Computed values

r2SCAN run on K6U5V2O23 [P21/c] finished: CBM effective mass = 49.00 m_e
r2SCAN run on Cs2LiAlH6 [P-3m1] finished: CBM effective mass = 0.44 m_e
HSE06 run on Sr2C3 [Pnnm, #58] finished: CBM effective mass = 0.54 m_e
OFR2 run on Ag3InGa2O6 [C2/m, #12] finished: CBM effective mass = 0.31 m_e